First-principles data

Sr₂Ni₄InSb₃ (No. 115) was studied in r²SCAN, where its theoretical density equals 7.22 g/cc.
Within r²SCAN, Ba₆Bi₇O₂₁ (No. 148) is found to have a theoretical density of 7.73 g/cc, a decomposition energy ΔE_d (compound minus competing phases) of 8 meV/atom, a cohesive energy of 4.44 eV/atom and a DOS(E_F) of 0.11 per eV per atom.
HfZrAg2Cu2Al2 (P-4m2) was studied in r²SCAN, where its theoretical density equals 8.451 g/cc, its avg. NN distance r_NN equals 2.759 Å, its a-axis length equals 4.503 Å, its c equals 6.459 Å and its ⟨d⟩ from the Ag site to its 8 NNs equals 2.771 Å.
HfSnSeS₂ (No. 62) was studied in r²SCAN+rVV10, where its theoretical density equals 5.96 g/cc, its decomposition energy ΔE_d (compound minus competing phases) equals 20 meV/atom and its cohesive energy equals 5.05 eV/atom.
LaSc₃InN₅ (No. 1) was studied in r²SCAN, where its theoretical density equals 5.55 g/cc, its decomposition energy ΔE_d (compound minus competing phases) equals 88 meV/atom and its cohesive energy equals 5.78 eV/atom.
amorphous Hf28La28Al24Ta20 oxide was studied in r²SCAN+rVV10 (remark: a learned potential made the glass), where its density (d) equals 6.956 g/cc, its Young's modulus equals 105.589 GPa, its mean cationic coordination number ⟨CN⟩ equals 6.000, its average distance between bonded atoms equals 2.163 Å and its formation energy per atom equals -3.502 eV/atom.
Within r²SCAN, Ca2IrZnC (P4/mmm) is found to have a theoretical density of 5.849 g/cc, an avg. NN distance r_NN of 2.422 Å, an a-axis length of 5.088 Å, a c of 3.835 Å and a ⟨d⟩ from the Zn site to its 22 NNs of 3.644 Å.
Na₇Bi₂Nb₅O₂₁ (No. 146) was studied in r²SCAN, where its theoretical density equals 4.93 g/cc, its decomposition energy ΔE_d (compound minus competing phases) equals 27 meV/atom and its cohesive energy equals 5.26 eV/atom.
Zn₃Ga₆Al₄Ge₃P₁₆ (No. 218) was studied in r²SCAN+rVV10, where its theoretical density equals 3.72 g/cc, its decomposition energy ΔE_d (compound minus competing phases) equals 4 meV/atom and its cohesive energy equals 3.82 eV/atom.
MgZr₅Ru₆ (No. 164) was studied in r²SCAN, where its theoretical density equals 8.90 g/cc, its decomposition energy ΔE_d (compound minus competing phases) equals -23 meV/atom, its cohesive energy equals 6.30 eV/atom and its DOS(E_F) equals 0.34 per eV per atom.
ordered PbS₀.₂Se₀.₄Te₀.₄ (No. 12) was studied in r²SCAN, where its theoretical density equals 7.957 g/cc, its avg. NN distance r_NN equals 3.116 Å and its shortest interatomic distance equals 3.031 Å.
Within r²SCAN, ordered AgIn₀.₅Ga₀.₅O₂ (No. 187) is found to have a theoretical density of 7.230 g/cc, an avg. NN distance r_NN of 2.078 Å, an a-axis length of 3.128 Å, a c of 25.16 Å and a ⟨d⟩ from the Ag site to its 2 NNs of 2.092 Å.
lanthanum niobate (No. 36) was studied in r²SCAN, where its theoretical density equals 5.98 g/cc. As measured, LaNbO4 (monoclinic, C2/c) has a density of 5.906 g/cm³ (powder, X-ray density, XRD unit cell).
Within r²SCAN, TaVGe₂ (No. 6) is found to have a theoretical density of 9.35 g/cc, a decomposition energy ΔE_d (compound minus competing phases) of 109 meV/atom, a cohesive energy of 5.34 eV/atom and a DOS(E_F) of 0.34 per eV per atom.
BaS₇ (No. 5) was studied in r²SCAN, where its theoretical density equals 2.61 g/cc and its cohesive energy equals 3.44 eV/atom.
Zr3GeN (Cmcm) was studied in r²SCAN, where its theoretical density equals 7.09 g/cc, its decomposition energy ΔE_d (compound minus competing phases) equals -39 meV/atom, its cohesive energy equals 6.44 eV/atom and its DOS(E_F) equals 0.43 per eV per atom.
0D cesium antimony iodide was studied in r²SCAN, where its theoretical density equals 4.48 g/cc, its decomposition energy ΔE_d (compound minus competing phases) equals -38 meV/atom and its cohesive energy equals 2.36 eV/atom.
Within r²SCAN+U, cobalt antimonate (No. 162) is found to have a theoretical density of 6.32 g/cc and a decomposition energy ΔE_d (compound minus competing phases) of 82 meV/atom.
Within r²SCAN, Sc₃Sb₂S (No. 164) is found to have a theoretical density of 5.01 g/cc, a decomposition energy ΔE_d (compound minus competing phases) of 63 meV/atom, a cohesive energy of 4.75 eV/atom and a DOS(E_F) of 0.32 per eV per atom.
amorphous B50Y28Mg22 oxide was studied in r²SCAN+rVV10 (remark: a learned potential made the glass), where its density (d) equals 3.541 g/cc, its Young's modulus equals 88.074 GPa, its mean cationic coordination number ⟨CN⟩ equals 4.695, its average distance between bonded atoms equals 1.953 Å and its formation energy per atom equals -3.069 eV/atom.
Within HSE, CsSrBiBr₆ (No. 163) is found to have a theoretical density of 3.651 g/cc, an avg. NN distance r_NN of 2.986 Å, an a-axis length of 7.767 Å, a c of 15.82 Å and a ⟨d⟩ from the Sr site to its 6 NNs of 3.061 Å.
Within r²SCAN+rVV10, Ru₃Bi₅ (No. 147) is found to have a theoretical density of 10.22 g/cc, a decomposition energy ΔE_d (compound minus competing phases) of 61 meV/atom, a cohesive energy of 4.04 eV/atom and a DOS(E_F) of 0.42 per eV per atom.
amorphous GeSeS (atomic ratio Ge:Se:S = 42:23:35) was studied in r²SCAN+rVV10 (remark: a learned potential made the glass), where its density (d) equals 3.833 g/cc, its Young's modulus equals 25.183 GPa, its average coordination number Z equals 2.817, its average distance between bonded atoms equals 2.346 Å and its formation energy per atom equals -0.206 eV/atom.
Ta₂VB₂ (No. 127) was studied in r²SCAN, where its theoretical density equals 12.41 g/cc, its cohesive energy equals 7.41 eV/atom and its DOS(E_F) equals 0.287 per eV per atom.
Zr₂WN₄ (No. 11) was studied in r²SCAN, where its theoretical density equals 8.01 g/cc, its cohesive energy equals 6.79 eV/atom and its DOS(E_F) equals 0.10 per eV per atom.
Within a learned potential, amorphous Si–Mg–O–N (33.6 at.% Si, 4.6 at.% Mg, 42.1 at.% O and 19.8 at.% N) is found to have a mass per unit volume of 2.597 g/cc, a number density of 78.039 atoms/nm³ and a mean cationic coordination number of 4.070.
Within r²SCAN, Hf₄CuSnC₂ (No. 187) is found to have a theoretical density of 11.7 g/cc.
GaAlO₃ (No. 161) was studied in r²SCAN, where its theoretical density equals 5.32 g/cc, its decomposition energy ΔE_d (compound minus competing phases) equals 15 meV/atom and its cohesive energy equals 5.67 eV/atom.
Within r²SCAN+U+rVV10, GaV₃O₈ (No. 8) is found to have a theoretical density of 4.30 g/cc and a decomposition energy ΔE_d (compound minus competing phases) of 41 meV/atom.
Within r²SCAN, WTiTaP glass (atomic ratio W:Ti:Ta:P = 54:18:6:22) (remark: a learned potential made the glass) is found to have a density (d) of 13.339 g/cc, an average coordination number Z of 12.007, an average distance between bonded atoms of 2.817 Å and a formation energy per atom of -0.135 eV/atom.
MgAu2O4 (I41/a) was studied in r²SCAN, where its theoretical density equals 9.66 g/cc, its decomposition energy ΔE_d (compound minus competing phases) equals -17 meV/atom and its cohesive energy equals 3.81 eV/atom.
Within r²SCAN+rVV10, amorphous GeSbSe (atomic ratio Ge:Sb:Se = 9:16:75) (remark: a learned potential made the glass) is found to have a mass per unit volume of 4.66 g/cc.